Computed values

formula	symmetry	method	result
Mg30SnSe32	Amm2	r2SCAN+rVV10	unit cell volume (Z = 2) 2608 Å³; volume per atom 20.70 Å³
spinel CdIn2Se4	-	DFT (r2SCAN)	unit cell volume (56 atoms) 1497 Å³
vacancy-ordered double perovskite Cs2SnBr6	Fm-3m	AM05	unit cell volume 1393 Å³; number of formula units Z 4; volume per atom 38.69 Å³
Pb3MgS4	P4/mmm, no. 123	DFT-PBEsol	unit cell volume 192.3 Å³; number of formula units Z 1; volume per atom 24.04 Å³